Computed values

1. Sc substituting for Al or Ga at the AlAs/GaAs(001) interface, 1.56 × 10¹⁴ atoms per square centimeter: r2SCAN meta-GGA energy at the Ga site in bulk GaAs relative to the main interface site 0.12 eV, E(Ga site, 8th atomic layer of GaAs) − E(main interface site) 0.12 eV, energy of the Ga-site substitutional defect in the fourth atomic layer on the GaAs side, relative to the primary interface site 0.12 eV, E<sub>rel</sub> (Ga site, GaAs atomic layer 2, main interface site = 0) 0.05 eV, energy difference ΔE for Al-site substitution in the first AlAs atomic layer, measured from the main interface site 0.00 eV, energy at the Al site in bulk AlAs relative to the main interface site -0.04 eV
2. interstitial F at the NiGe(010)/Ge(001) interface, 1.55 × 10¹⁴ atoms per square centimeter: HSE06 hybrid DFT (remark: another sort of site lies lower; a lone dopant may differ; an idealized interface; the same calculation in r2SCAN failed its lab check) interstitial site energy in the bulk-like region of Ge, referenced to the main interfacial site 0.92 eV, E<sub>rel</sub> of the interface interstitial vs. the main interface site 0.00 eV, energy difference ΔE for Ge-site substitution in the first NiGe atomic layer, measured from the main interface site -0.80 eV, energy of an interstitial in NiGe away from the interface, relative to the main interface site 2.29 eV
3. W_Ti at the TiC(111)/4H-SiC(000-1) interface, 3.05 × 10¹⁴ atoms per square centimeter: r2SCAN meta-GGA (remark: an idealized interface; this method failed its lab check on Si and Ge) ΔE vs. main interface site (Ti site, 3rd atomic layer of TiC) 0.00 eV, energy at the Ti site in bulk TiC relative to the main interface site -0.27 eV